Simulation summary

When TmYO₂(OH)₂ (No. 6) is calculated with r2SCAN (remark: 4f levels left out), the ΔE_hull is 2 meV atom⁻¹ and the density is 6.28 g/cm³. We ran r2SCAN+rVV10 on GeS (100)/Ba₂ZnO₃ (001) and found that its ideal work of separation (W_sep) is 0.830 J m⁻², its minimum atom–atom distance between film and substrate is 1.85 Å and its interface dipole potential step ΔV is 1.90 eV. We ran r2SCAN on TlLaF₄ (No. 123) and found that its density is 6.335 g/cm³, its mean nearest-neighbour distance is 2.503 Å, its lattice parameter along the a axis is 4.089 Å, its c-axis lattice parameter is 6.575 Å and its ⟨d⟩ from the Tl site to its 8 NNs is 2.832 Å. We ran r2SCAN on Y₂MgS₄ (No. 62) and found that its V_zz(Mg) is -0.88 ×10²¹ V/m², its electric field gradient asymmetry η at the magnesium nucleus is 0.51, its Mg quadrupolar coupling constant C_Q (absolute value) is 4.23 MHz and its highest ν_NQR(Mg) is 1.21 MHz. When K₂ZnSiSe₄ (No. 70) is calculated with r2SCAN+rVV10, the formation enthalpy is -1.05 eV/atom. We ran HSE06 on CaY₂IrO₆ (No. 14) and found that its computed minimum direct energy gap is 1.69 eV. When VPdSi (No. 62) is calculated with r2SCAN, the mean-field ordering temperature is 916 K, the asymptotic Curie temperature is -1170 K, the bandwidth of spin-wave excitations is 242 meV and the highest magnon speed is 89 km/s. We ran r2SCAN on Ca₂PdAuP₂ (No. 187) and found that its Fermi-level density of states is 0.17 per eV per atom. When Ba3Sr5Si16 (Pm) is calculated with r2SCAN, the average electron effective mass is 0.37 m_0. When Mg6InAl (Amm2) is calculated with r2SCAN, the total EPC strength λ is 0.414 and the 300 K electron mean free path is 12.79 nm. We ran r2SCAN+rVV10 on a neutral W vacancy in ordered WSe₀.₅S₁.₅ (No. 187) (site 1b at 0 0 0.5, W-rich) and found that its unrelaxed defect formation energy is 5.70 eV and its ΔM_tot is 2.2 μ_B. We ran PBEsol on CuAgAl₂Se₄ (No. 82) (remark: doubtful) and found that its ε(0) is 10.0.